First-principles data

Task: estimate the HSE12s result for YCuO$_3$ (R$\bar{3}$c).
Answer: volume of the conventional unit cell (hexagonal axes) 313.5 Å³ and number of formula units Z 6

Q: What does GGA-PBEsol give for Mg$_2$CdO$_3$ (Immm)?
A: The unit cell volume is 128.7 Å³ and the number of formula units Z is 2.

Task: estimate the LDA result for anatase (TiO$_2$).
Answer: volume of the unit cell 132.6 Å³ and number of formula units Z 4

Task: estimate the GGA-PBE result for Hf$_2$RuNi (P4/mmm).
Answer: unit cell volume (4 atoms) 66.32 Å³

Q: What does r2SCAN+rVV10 give for C$_{26}$H$_{30}$N$_4$O$_9$ (C2)?
A: The unit cell volume (Z = 2) is 1241 Å³.

Task: estimate the vdW-DF-cx result for Ca$_5$Ge$_5$H$_2$Br$_{14}$ (P3m1).
Answer: unit-cell volume 766.2 Å³ and number of atoms in the cell 26

Q: What does GGA-PBEsol give for Cs2NaLiTe2 (P-4m2)?
A: The unit cell volume is 220.7 Å³ and the number of formula units Z is 1.

Task: estimate the r2SCAN+SOC result for V$_2$TaWGe$_8$ (P$\bar{1}$).
Answer: cell volume (Z = 1) 180.4 Å³ and volume per atom 15.04 Å³

Q: What does BLYP give for Sr2Co2O5 (Ima2)?
A: The unit cell volume is 498.2 Å³, the number of formula units Z is 4 and the volume per atom is 13.84 Å³.

Task: estimate the LDA result for fcc Sn.
Answer: unit cell volume 103.2 Å³ and number of atoms in the cell 4

Q: What does HISS give for TaNbBi$_2$ (Pmm2)?
A: The volume of the conventional unit cell is 177.9 Å³ and the number of formula units Z is 2.

Q: What does GGA-PBE give for Pd$_{14}$Ni$_6$Sb$_7$ (R$\bar{3}$)?
A: The unit-cell volume (hexagonal axes) is 1306 Å³ and the number of formula units Z is 3.

Q: What does HSE06 give for Ga3Al5O12 (Cm)?
A: The cell volume V is 388.8 Å³ and the number of formula units Z is 2.

Task: estimate the PET-OMAD-S (machine-learned potential) result for Y$_2$PdAg (Fm$\bar{3}$m).
Answer: unit cell volume (16 atoms) 347.4 Å³

Q: What does SevenNet-0+D3(BJ) (machine-learned potential) give for zircon-type LuVO$_4$ (I4$_1$/amd)?
A: The conventional cell volume is 308.2 Å³ and the number of formula units Z is 4.

Task: estimate the r²SCAN result for MgCu (Pm$\bar{3}$m).
Answer: cell volume 30.36 Å³, number of formula units Z 1 and volume per atom 15.18 Å³

Task: estimate the r2SCAN+rVV10 result for MgSiS$_3$ (P2$_1$/m).
Answer: cell volume (Z = 2) 214.7 Å³

Q: What does r²SCAN give for LaCu$_3$Ge (Cmcm)?
A: The volume of the unit cell is 353.6 Å³ and the number of atoms in the cell is 20.

Task: estimate the r²SCAN result for LiY$_2$TcH$_6$ (Fm$\bar{3}$m).
Answer: unit cell volume 389.2 Å³, number of atoms in the cell 40 and volume per atom 9.730 Å³

Q: What does r²SCAN give for VTiSiC$_3$ (P3m1)?
A: The volume of the unit cell (6 atoms) is 69.49 Å³.

Q: What does SevenNet-0 (machine-learned potential) give for CaCu5-type LaNi5 (P6/mmm)?
A: The cell volume is 85.24 Å³ and the number of atoms in the cell is 6.

Task: estimate the GGA-PBE result for MnFe$_2$Pd$_3$ (P2/m).
Answer: unit cell volume (Z = 1) 85.51 Å³

Task: estimate the HSEsol result for BaPb$_2$Cl$_6$ (Pnma).
Answer: unit-cell volume (Z = 4) 956.9 Å³

Task: estimate the r²SCAN result for VPd$_5$Au$_2$ (I4/mmm).
Answer: conventional cell volume (Z = 2) 245.9 Å³

Task: estimate the r²SCAN result for β-Li$_3$TaO$_4$ (C2/c).
Answer: cell volume V (64 atoms) 595.2 Å³

Task: estimate the PET-MAD-S 1.6 (machine-learned potential) result for CrB-type NbB (Cmcm).
Answer: volume of the unit cell 91.81 Å³, number of formula units Z 4 and volume per atom 11.48 Å³

Q: What does r2SCAN+rVV10 give for BaGaGe2As3 (Pnma)?
A: The unit-cell volume (28 atoms) is 680.1 Å³.

Q: What does r2SCAN+rVV10 give for ZnWB4C16N16 (P-3m1)?
A: The cell volume V (Z = 1) is 554.8 Å³ and the volume per atom is 14.60 Å³.

Q: What does GGA-PBEsol give for Ti$_3$Si$_2$ (P4/mbm)?
A: The unit cell volume is 148.7 Å³ and the number of formula units Z is 2.

Q: What does HSE06 give for NiB (C2/m)?
A: The unit cell volume (Z = 4) is 69.13 Å³.

Task: estimate the r²SCAN result for Cu2GaBS4 (I-42m).
Answer: unit cell volume 259.4 Å³ and number of atoms in the cell 16

Task: estimate the r²SCAN result for BaSrScO3Cl (P-421m).
Answer: volume of the conventional unit cell 504.8 Å³ and number of atoms in the cell 28